First-principles data

compound	space group	functional	result
Hf1 Pd1 Zn1	P-62m, no. 189	r²SCAN	Bader partial charge averaged over Hf sites 1.68 e; Bader partial charge averaged over Pd sites -1.49 e; Bader partial charge averaged over Zn sites -0.19 e
Ba2 Cu1 Mg6 Zn1	Fm-3m, no. 225	r²SCAN	Bader partial charge averaged over Ba sites 0.92 e; Bader partial charge averaged over Mg sites 1.00 e; Bader partial charge averaged over Cu sites -4.17 e; Bader partial charge averaged over Zn sites -3.64 e
F6 Hg2 Pa1	P-31m, no. 162	r²SCAN	Bader partial charge averaged over Hg sites 0.46 e; Bader partial charge averaged over Pa sites 3.28 e; Bader partial charge averaged over F sites -0.70 e
ordered BaCd₀.₅Zn₀.₅OSe	P3m1, no. 156	r²SCAN	Bader partial charge averaged over Ba sites 1.52 e; Bader partial charge averaged over Cd sites 0.87 e; Bader partial charge averaged over Zn sites 0.93 e; Bader partial charge averaged over O sites -1.37 e; Bader partial charge averaged over Se sites -1.05 e